Simulation summary

At the r²SCAN level, Al4 Ga3 Pt1 Sr2 [No. 115] shows a bandgap calculated with spin–orbit coupling (SOC) of 0.00 eV. According to r²SCAN, Ge3 Hf1 La2 Pt4 [No. 115] has a ρ × λ (worst axis) of 31.2 ×10⁻¹⁶ Ω m². According to PBEsol, Au1 Ge1 Sm1 [No. 36] has a total magnetic moment per atom of 0.00 μ_B/atom. According to r²SCAN, ScNi8P2 [C2/m] has a L* value of 81, a CIELAB red-green coordinate a* of 0.00, a b* (CIELAB color) of 5 and a C* of 5. According to r²SCAN, the (150) surface of Ca2Pd4Ga3 [Cmce] has a surface energy of 1.09 J/m2. At the r2SCAN+rVV10 level, Ce(H2PO2)3·H2O [No. 2] shows a P 3p orbital occupancy per atom of 1.8, a barycentre of the filled part of the P 3p band referenced to the valence band edge Ev of -8.09 eV, an O 2p orbital occupancy per atom of 4.9 and a barycentre of the filled part of the O 2p band referenced to the valence band edge Ev of -5.67 eV. According to optB86b-vdW, C substituting for N in NaBa4B3N6 [Im-3m] (1 in 12) (remark: doubtful: it includes the strain energy of another functional's geometry) has a substitution energy E_sub of 3.97 eV. At the LC-ωPBE level, TlSe-type thallium indium ditelluride (on the r2SCAN+rVV10 structure) shows a calculated band gap of 4.88 eV. Experiment gives it a band gap of 0.86 eV (indirect). At the r²SCAN level, Fe1 Ga2 Se4 [No. 111] (at 600 K) shows a κL,a of 5.5 W/(m·K), a LTC along the b-axis of 5.5 W/(m·K) and a lattice part of the thermal conductivity along c of 4.4 W/(m·K). According to r2SCAN+rVV10, SrTe(100) (Fm-3m)/Ca3VN3(100) (Cmcm) has a work of separation of 0.720 J/m2, a shortest interfacial contact distance of 2.58 Å and a dipole potential step across the interface of 1.23 eV. According to r²SCAN, tritin tetroxide [No. 135] has a calculated direct band gap of 1.94 eV and a bandgap calculated with spin–orbit coupling (SOC) of 1.84 eV. When Sn3O4 (phase not stated) is measured, the optical gap is 2.73 eV (microwave-hydrothermal flower-like microspheres). At the r2SCAN+rVV10 level, a-Ge–As–Sb–Se (9 at.% Ge, 5 at.% As, 5 at.% Sb and 81 at.% Se) (remark: a learned potential made the glass) shows a mass per unit volume of 4.36 g cm⁻³. At the r2SCAN+rVV10 level, AgCuZnGeTe4 [I-4] shows an interband part of Im ε(ω) at a photon energy of 3 eV of 8.0 and an interband part of Im ε(ω) at a photon energy of 5 eV of 9.7. According to LDA, C1 N1 V1 Zr2 [No. 5] has a formation energy from the elements of -1.08 eV atom⁻¹. At the r2SCAN+rVV10 with HSE06 band edges level, a film of Cu3VSe4(110) (P-43m) on InSb(110) (F-43m) shows a valence-band offset (Cu3VSe4 minus InSb) of -0.42 eV and a conduction-band offset (Cu3VSe4 minus InSb) of 1.19 eV. At the r2SCAN shifted to the HSE06 gap level, KEr2CuS4 [Cmcm] (remark: 4f levels left out) shows a calculated absorption onset relative to the band gap of 0.40 eV, an absorption threshold for vertical transitions at α = 10 μm⁻¹ of 3.80 eV, a direct optical absorption coefficient α at λ = 589 nm of 0.00 per μm and an ideal solar cell efficiency η (thickness L = 0.5 μm, direct absorption) of 9.4 %.